crystal	space group	method	remark	result
monoclinic TiSn3S6Se2	C2	r2SCAN	-	cell length a 12.62 Å; b 7.394 Å; cell length c 7.391 Å; crystal density 4.392 g cm⁻³; ⟨dNN⟩ 2.519 Å; conventional-cell β 124.2 deg
Rb2TiO3	Cmce	HSE06	-	theoretical direct band gap 5.57 eV; crystal density 3.64 g cm⁻³; energy above the convex hull of competing phases -37 meV atom⁻¹
triclinic CuAg3Ge2S4Te2	P1	PBE0-1/3+SOC	-	ΔE_mix vs. Imm2 Ag2GeS2Te and Imm2 Cu2GeS2Te 3.006 meV atom⁻¹
cubic Mn2OsSn	F-43m	PBEsol	doubtful	N(E) within ~0.2 eV of EF 0.515 states/eV per atom; average vF 2.261 10⁵ m/s; DOS spin polarization near EF 89.27 %; isotropic shear modulus μ (Hill approximation) 92.35 GPa; Young's modulus (Voigt–Reuss–Hill average) 240.3 GPa; elastic stiffness constant C11 274.8 GPa
trigonal KAg2FeV2O8	P-3	r²SCAN+U	-	me* (DOS) 7.4 m0; effective density of states for electrons at T = 300 K 5e+20 per cm³; E(next same-spin CB) − E(lowest CB) 0.05 eV; mh 5.3 m0; mdh* 7.7 m0; effective valence band density of states (300 K) 5.3e+20 per cm³
NiIr	P-6m2	r2SCAN	-	local magnetic moment on Ni 1.01 μB; local magnetic moment on Ir 0.65 μB
monoclinic ordered Sr0.5Ca0.5PbTe0.5Se0.5S	Pm	PET-OMat-S (machine-learned potential)	-	volume per atom 29.7 Å³ per atom
Er3Co2Ge4	C2/m	r2SCAN	4f moments left out	net magnetization 0.00 μB/atom
cubic UPd4Sn	F-43m	optB88-vdW	-	N(E) within ~0.2 eV of EF 1.715 states/eV per atom; DOS spin polarization near EF 52.39 %; largest on-site spin moment 1.974 μB
hexagonal Ti6FeSb2	P-62m	r2SCAN	-	unscreened Drude ħω_p 2.70 eV; lowest of the three principal unscreened plasma energies 1.57 eV; lowest plasmon energy 17.28 eV; solar absorptance αs (opaque) 45 %; luminous transmittance T_lum for a 10 nm thin film 25 %; hyperbolic bandwidth 0.00 eV
monoclinic LiTlCl4	C2/m	r²SCAN+rVV10	-	mh at 6° to the (100) plane normal 2.0 m0; hole mass 6° off the c-axis 5.1 m0; mh* (∥ b) 7.4 m0
Ta2Cu	I4/mcm	r2SCAN	-	ε′(633 nm) -2.9; dielectric loss factor ε″ at 633 nm wavelength 27